DFT results

Compound, Symmetry, Theory, Remark, Result
BeHg3S4, P-43m, optB88-vdW, -, unit-cell volume (Z = 1) 184.5 Å³; volume per atom 23.06 Å³
ordered Be2Hf0.25Ti0.75, "Fmmm, No. 69", PBEsol, -, unit-cell volume 557.0 Å³; number of atoms in the cell 48; volume per atom 11.60 Å³
Fe2Co3Pt3, "P-4m2, No. 115", PET-OMat-S (machine-learned potential), -, unit-cell volume 101.3 Å³; number of formula units Z 1
Cd4ZnS5, "R3m, No. 160", r2SCAN+rVV10, -, unit-cell volume (hexagonal axes) 715.2 Å³; number of formula units Z 3; volume per atom 23.84 Å³
CsRb2MnO4, I-4, PBEsol+U, -, unit-cell volume (Z = 2) 367.3 Å³
Pt2Rh3O6, "P-3m1, No. 164", r2SCAN+D4, -, unit-cell volume 128.2 Å³; number of atoms in the cell 11
Ti3Se5, "C2/c, No. 15", GFN1-xTB (tight binding), -, unit-cell volume (32 atoms) 653.1 Å³
La2Ni3PtSn4, "P-4m2, No. 115", r2SCAN, -, unit-cell volume 208.9 Å³; number of formula units Z 1
Ni6FeSb, "Cmmm, No. 65", PBEsol, -, unit-cell volume (16 atoms) 184.3 Å³; volume per atom 11.52 Å³
FeSi-type RuSi, P213, SevenNet-0 (machine-learned potential), -, unit-cell volume (8 atoms) 103.6 Å³
Ti3Mn3IrRh2Sn3, "Imm2, No. 44", TM, doubtful: the cell isn't fully relaxed, unit-cell volume 351.9 Å³; number of formula units Z 2
CsPaO3, "Pm-3m, No. 221", r2SCAN, -, unit-cell volume (Z = 1) 86.95 Å³